Calculated properties

* V-phase Ni4Ti4Si7, (100) slab, no spin: r2SCAN WF 4.87 eV
* ZnCuNiRh (F-43m, no. 216), (110) slab, 10.2 Å film: LDA (remark: doubtful: the cells may be in different spin or electronic states, so their differences needn't come from the stated change) WF 5.24 eV
* W4Ti3 (R-3m, no. 166), (0001) slab, 6.3 Å film: WC WF 3.93 eV
* hexagonal MnPtGa (P63/mmc), (0001) surface, ending in PtGa over Mn: r2SCAN WF 4.82 eV
* AlPtMn (P63/mmc, no. 194), (11-20) slab: r2SCAN WF 4.74 eV
* Sn4Sr (Cmcm, no. 63), (110) slab, 13.7 Å film: HSE06 WF 3.43 eV
* MgCo (Fd-3m), (111) surface: r2SCAN WF 3.40 eV
* W3Ti (R-3m, no. 166), (10-17) slab: r2SCAN WF 3.96 eV
* Ru4YP12 (Im-3, no. 204), (211) slab, outermost layer Ru (out of YRu2), subsurface P: r2SCAN WF 4.42 eV
* NaB6 (Pm-3m, no. 221), (111) slab: PBEsol WF 5.23 eV
* LaNiRuB2 (I-4m2), (101) surface, ending in B over Ni: r2SCAN WF 4.43 eV
* GaAuSm (Pnma, no. 62), (101) slab: r2SCAN WF 3.13 eV
* Sn4RhSr (Cmcm, no. 63), (112) slab: r2SCAN WF 3.86 eV
* delafossite AgRhO2 (R-3m), (0001) surface, ending in Ag over O: r2SCAN WF 4.98 eV
* Y2IrIn (P4/mmm), (110) surface, 12.1 Å film: HSE06 WF 3.53 eV